crystal, symmetry, system, functional, remark, total magnetic moment per atom [Bohr magnetons per atom]
NiIr2Zn, "C2/m, #12", -, r²SCAN, -, 0.3
Rb2GdF6, "P-62m, #189", -, r²SCAN, -, 0.9
LiFeHfSnO6, R3, on the lattice of LiFeHfTiO6, HSEsol, -, 0.5
Rb2NaPu3O12, R-3m, -, r²SCAN, -, 0.1
NaRuF6, R-3, -, MS2, -, 0.4
K3Tm(PO4)2, P21/m, -, r²SCAN, 4f moments left out, 0.0
bornhardtite (Co3Se4), -, -, r²SCAN, -, 0.0
MnNi7, "Fm-3m, #225", at 16 GPa, PBEsol+SOC, -, 0.9
ZrTa2C3, "P-3m1, #164", -, r²SCAN, -, 0.0
Ti6PdGe, "Pm-3, #200", -, r²SCAN, -, 0.1
Cu3MgO4, "P42/m, #84", -, r²SCAN+U, -, 0.0
CoGaHfS5, P-1, -, r²SCAN+rVV10, -, 0.0